First-principles data

Calculations on AlInLa (P6₃/mmc) with GGA-PBEsol yield a volume of 25 Å³ per atom.